| compound | space group | functional | result |
|---|---|---|---|
| HfMo | Cmmm | PBE | conventional cell volume (Z = 2) 73.47 Å³ |
| orthorhombic Ag3PtSbTe4 | Pca2_1 | r2SCAN+rVV10 | conventional cell volume 1808 Å³; number of formula units Z 8 |
| tetragonal GdFe4Al8 | I4/mmm | MACE-MPA-0 (machine-learned potential) | conventional cell volume 381.6 Å³; number of atoms in the cell 26; volume per atom 14.68 Å³ |
| triclinic GaTi3O6 | P1 | r2SCAN+U | conventional cell volume (Z = 4) 487.2 Å³; volume per atom 12.18 Å³ |
| alpha-lithium nitride | - | PBEsol | conventional cell volume (Z = 1) 43.42 Å³ |
| hexagonal PtCo4In | P-6m2 | PBEsol | conventional cell volume (6 atoms) 77.46 Å³ |
| orthorhombic Cu2CdSnTe4 | Fmm2 | SG4 | conventional cell volume (Z = 4) 940.7 Å³ |
| tetragonal BaCa2Ag3 | P4/mmm | r²SCAN | conventional cell volume (Z = 1) 165.8 Å³ |
| cubic Ti4N | Pm-3m | r²SCAN | conventional cell volume (Z = 1) 71.90 Å³ |
| hexagonal SrLaCu4 | P6/mmm | r²SCAN | conventional cell volume (Z = 1) 128.8 Å³; volume per atom 21.46 Å³ |
| SrMgAg5 | I-4m2 | HSE06 | conventional cell volume (Z = 2) 298.5 Å³ |
| Li2CdSiS4 | I-4 | HSEsol | conventional cell volume 325.9 Å³; number of atoms in the cell 16 |
| 2H-WSSe | P63mc | r2SCAN+rVV10 | conventional cell volume (6 atoms) 116.2 Å³; volume per atom 19.37 Å³ |
| orthorhombic RbAg2F3 | Immm | PBEsol | conventional cell volume 204.1 Å³; number of atoms in the cell 12 |
| platinum | - | rSCAN | conventional cell volume 61.33 Å³; number of atoms in the cell 4 |
| rhombohedral K2Cd(TeO3)2 | R-3m | r²SCAN | conventional cell volume (hexagonal axes) 590.7 Å³; number of formula units Z 3; volume per atom 17.90 Å³ |